DFT results

compound & space group & theory & result \\
\hline
InHf$_{4}$N$_{4}$ & I4/m, #87 & DFT-PBEsol & volume of the unit cell 251.5 Å³; number of formula units Z 2 \\
LaCuS$_{2}$ & P2$_{1}$/c, #14 & PET-OMat-S+D3(BJ) (machine-learned potential) & volume of the unit cell 316.7 Å³; number of formula units Z 4 \\
ZrTi$_{2}$N$_{3}$ & R32, #155 & DFT-PBEsol & volume of the unit cell (hexagonal axes) 365.5 Å³; number of formula units Z 6 \\
Hf$_{2}$ZrTiN$_{4}$ & R-3m, #166 & DFT-r2SCAN & volume of the unit cell (hexagonal axes, 24 atoms) 269.5 Å³ \\
In$_{2}$AlSb$_{3}$ & P3m1, #156 & DFT-PBEsol & volume of the unit cell 196.3 Å³; number of formula units Z 1 \\
Ba$_{2}$TbWO$_{6}$ & C2/m, #12 & r2SCAN+U & volume of the unit cell 301.2 Å³; number of atoms in the cell 20 \\
Gd$_{3}$PtAu$_{6}$B$_{2}$ & R-3m, #166 & PBE+U & volume of the unit cell (hexagonal axes) 669.6 Å³; number of atoms in the cell 36; volume per atom 18.60 Å³ \\
ScHf$_{2}$N & C222$_{1}$, #20 & DFT-r2SCAN & volume of the unit cell (16 atoms) 281.1 Å³; volume per atom 17.57 Å³ \\